First-principles data

1. CaPdF6 (01-12) [R-3]/AlGaN2 (100) [Pmc2_1] [wurtzite (11-20)] heterojunction: r2SCAN+rVV10 with HSE06 band edges valence offset (film less substrate) -2.53 eV, conduction offset (film less substrate) -2.48 eV
2. Rb2Se (111) [Fm-3m]/WSe2 (0001) [P6_3/mmc] heterojunction: r2SCAN+rVV10 with HSE06 band edges valence offset (film less substrate) 0.639 eV, conduction offset (film less substrate) 1.85 eV
3. TbNiSb (110) [F-43m]/SrTiO3 (110) [Pm-3m] heterojunction: r2SCAN+rVV10 with HSE06 band edges (remark: 4f levels left out) valence offset (film less substrate) 3.13 eV, conduction offset (film less substrate) 0.243 eV
4. SrHfO3 (010) [Pnma]/CuAlO2 (10-10) [P6_3/mmc] heterojunction: r2SCAN+rVV10 with HSE06 band edges valence offset (film less substrate) -1.43 eV, conduction offset (film less substrate) 0.813 eV
5. CuRhO2 (01-12) [R-3m]/InP (100) [F-43m] heterojunction: r2SCAN+rVV10 with HSE06 band edges valence offset (film less substrate) 0.428 eV, conduction offset (film less substrate) 1.34 eV
6. BP (110) [F-43m]/BaTiO3 (010) [Amm2] heterojunction: r2SCAN+rVV10 with HSE06 band edges valence offset (film less substrate) 2.72 eV, conduction offset (film less substrate) 1.16 eV
7. LiO (10-12) [P6_3/mmc]/Ge (100) [Fd-3m] heterojunction, fit 2: r2SCAN+rVV10 with HSE06 band edges valence offset (film less substrate) -2.57 eV, conduction offset (film less substrate) 1.12 eV
8. GeO2 (100) [P4_2/mnm]/LiC (011) [Immm] heterojunction: r2SCAN+rVV10 with HSE06 band edges valence offset (film less substrate) -3.14 eV, conduction offset (film less substrate) -4.03 eV
9. As2Te3 (001) [C2/m]/La2SiO5 (10-1) [P2_1/c] heterojunction: r2SCAN+rVV10 with HSE06 band edges valence offset (film less substrate) 2.70 eV, conduction offset (film less substrate) -2.88 eV
10. CuAlSe2 (101) [I-42d]/CuInSe2 (101) [I-42d] heterojunction, fit 2: r2SCAN+rVV10 with HSE06 band edges (remark: this method missed its lab check) valence offset (film less substrate) -0.44 eV, conduction offset (film less substrate) 1.13 eV
11. In4Sn3O12 (001) [P-1]/Y2SiO5 (11-1) [C2/c] heterojunction: r2SCAN+rVV10 with HSE06 band edges valence offset (film less substrate) -0.15 eV, conduction offset (film less substrate) -3.93 eV
12. P42/mnm MgF2(101) on R-3 ZnPdF6(11-20): r2SCAN+rVV10 with HSE06 band edges valence offset (film less substrate) -0.0684 eV, conduction offset (film less substrate) 5.66 eV
13. Pmc21 AlInN2(010) [wurtzite (10-10)] on Pmc21 AlGaN2(100) [wurtzite (11-20)]: r2SCAN+rVV10 with HSE06 band edges valence offset (film less substrate) 0.68 eV, conduction offset (film less substrate) -1.19 eV
14. SiGe (110) [F-43m]/DyNiSb (110) [F-43m] heterojunction: r2SCAN+rVV10 with HSE06 band edges (remark: 4f levels left out) valence offset (film less substrate) 0.0905 eV, conduction offset (film less substrate) 0.667 eV
15. R-3c In5Cl9(01-12) on P-3m1 Sm2O2S(01-11): r2SCAN+rVV10 with HSE06 band edges (remark: 4f levels left out) valence offset (film less substrate) -1.07 eV, conduction offset (film less substrate) -1.32 eV
16. CuAlSe2 (110) [I-42d]/MgGeP2 (110) [I-42d] heterojunction: r2SCAN+rVV10 with HSE06 band edges (remark: not checked against measurements) valence offset (film less substrate) 0.06 eV, conduction offset (film less substrate) 0.28 eV
17. ZnGeP2 (110) [I-42d]/CuAlSe2 (110) [I-42d] heterojunction: hybrid DFT (HSE06) (remark: not checked against measurements) valence offset (film less substrate) 0.22 eV, conduction offset (film less substrate) -0.22 eV
18. F-43m HoAuSn(110) on R-3c AlF3(10-14): r2SCAN+rVV10 with HSE06 band edges (remark: 4f levels left out) valence offset (film less substrate) 7.60 eV, conduction offset (film less substrate) -3.11 eV
19. P63mc AlN(10-10) on Pnma Ca2Sn(100): r2SCAN+rVV10 with HSE06 band edges valence offset (film less substrate) -3.75 eV, conduction offset (film less substrate) 1.52 eV
20. HgCdTe2 (100) [P-4m2] [zincblende (110)]/Ca3SiO (001) [Pnma] heterojunction: r2SCAN+rVV10 with HSE06 band edges valence offset (film less substrate) -1.14 eV, conduction offset (film less substrate) -1.27 eV
21. Pm-3m CsPbF3(110) on P4mm BaTiO3(100), fit 3: r2SCAN+rVV10 with HSE06 band edges valence offset (film less substrate) 1.87 eV, conduction offset (film less substrate) 1.35 eV
22. ZrO2 (100) [Pca2_1]/Rb2CaH4 (001) [I4/mmm] heterojunction: r2SCAN+rVV10 with HSE06 band edges valence offset (film less substrate) -1.28 eV, conduction offset (film less substrate) -0.21 eV
23. Na2S (110) [Fm-3m]/BAs (110) [F-43m] heterojunction: r2SCAN+rVV10 with HSE06 band edges valence offset (film less substrate) -2.70 eV, conduction offset (film less substrate) -0.869 eV